Simulation summary

According to r²SCAN, AgSbTeO6 in P312 has a calculated band gap of 0.70 eV.